Calculated properties

[r²SCAN+rVV10] C6H4Cl2CuN2S (P21/m): total moment μ_tot = 0.00 μB per formula unit
[r2SCAN] RuVO4 (P2/c): total moment μ_tot = 0.00 μB per formula unit
[PW91] ZrNbMn (Imma): total moment μ_tot = 0.00 μB per formula unit
[HSE06] Ni4Au2Ag3 (C2/m) (remark: another spin order may be lower): total moment μ_tot = 3.99 μB per formula unit
[r2SCAN] ScAl3N4 (Amm2): total moment μ_tot = 0.00 μB per formula unit
[BEEF-vdW] TaMnPt2 (I4/mmm) (remark: other calculations of this phase find no net moment): total moment μ_tot = 2.90 μB per formula unit
[r²SCAN+rVV10] Cu2InBS4 (I-4): total moment μ_tot = 0.00 μB per formula unit
[r2SCAN] La2Zn2O5 (Pnma): total moment μ_tot = 0.00 μB per formula unit
[r2SCAN] K6CoSe4 (P63mc): total moment μ_tot = 0.00 μB per formula unit
[HSE06] MgGe2O5 (Pmma): total moment μ_tot = 0.00 μB per formula unit
[r2SCAN] GdNi4In (F-43m): total moment μ_tot = 6.84 μB per formula unit
[r²SCAN+rVV10] CsCaAs (P4/nmm): total moment μ_tot = 0.00 μB per formula unit
[PBEsol] MnFePd3Ni3 (Pmmm) (remark: another spin order may be lower): total moment μ_tot = 9.43 μB per formula unit
[r²SCAN+rVV10] BaSrO2 (R-3m): total moment μ_tot = 0.00 μB per formula unit
[LDA] NaYRuH6 (F-43m): total moment μ_tot = 0.00 μB per formula unit
[r2SCAN] BeTiO3 (C2/m): total moment μ_tot = 0.00 μB per formula unit
[r²SCAN+rVV10] Sc5O7 (C2/m): total moment μ_tot = 0.00 μB per formula unit
[r2SCAN] LaYScMg (F-43m): total moment μ_tot = 0.26 μB per formula unit
[r2SCAN] AgCd2AsI2 (I-4m2): total moment μ_tot = 0.00 μB per formula unit
[r²SCAN+rVV10] KMgCrTe3 (P21/m): total moment μ_tot = 3.0 μB per formula unit
[r2SCAN] LaIr3Si2 (Imma): total moment μ_tot = 0.00 μB per formula unit
[r²SCAN+rVV10] CaTh3P4 (Cmmm): total moment μ_tot = 0.00 μB per formula unit
[PBEsol] ReAlSi (I4mm): total moment μ_tot = 0.00 μB per formula unit
[r²SCAN+rVV10] Ca6Pb5 (Ibam): total moment μ_tot = 0.00 μB per formula unit
[HSE06] Ca2GaAlO5 (Ima2): total moment μ_tot = 0.00 μB per formula unit
[r2SCAN] AuSn2P3 (Cc): total moment μ_tot = 0.00 μB per formula unit
[PBE+U] Cs6TiCrO7 (Pc) (remark: another spin order may be lower): total moment μ_tot = 2.00 μB per formula unit
[r2SCAN] ScTi2NbN4 (Cmmm): total moment μ_tot = 0.00 μB per formula unit
[PBEsol] SnNiPF (P4/mmm) (remark: another spin order may be lower): total moment μ_tot = 0.81 μB per formula unit
[r²SCAN+rVV10] Cd2TeS (I-42d): total moment μ_tot = 0.00 μB per formula unit
[LDA] Nb2Mo2AlC3 (P63/mmc): total moment μ_tot = 0.00 μB per formula unit
[r²SCAN+U] PdCrCl6 (C2) (remark: the magnetic order is undecided): total moment μ_tot = 2.0 μB per formula unit